First-principles data

Compound	Space group	System	Theory	Remark	CBM depth below vacuum (semi-local functional) [eV]	E_vac − E_VBM (semilocal DFT) [eV]
lead lutetium tantalate(110) slab	Fm-3m, #225	-	r2SCAN meta-GGA	about 0.7 eV less on a face of like energy; the crystal distorts in a learned potential	3.08	5.93
Cu2HgSiSe3S(110) slab	Cm, #8	-	r²SCAN+rVV10	about 0.4 eV more on a face of like energy; a learned potential puts a cut that couldn't be used 0.11 J/m² lower	4.50	4.88
BaCa2Si3O9	P-1	(001) surface	r2SCAN meta-GGA	-	0.39	5.86
K2CdSnO4(100) slab	C2, #5	-	r²SCAN+rVV10	-	4.33	6.54
Cd2Sb3Br(110) slab	C2/c, #15	-	r²SCAN+rVV10	-	3.92	4.99
TiV2O4(100) slab	Fd-3m, #227	-	r²SCAN+rVV10	about 1.1 eV more on a face of like energy	2.56	3.37
potassium cuprate(III)	Cmcm, #63	(110) surface plane	r2SCAN meta-GGA	-	2.63	3.90
CsCl-type thallous chloride(211) slab	-	-	r²SCAN+rVV10	about 0.9 eV less on a face of like energy; the crystal distorts in a learned potential	3.46	5.82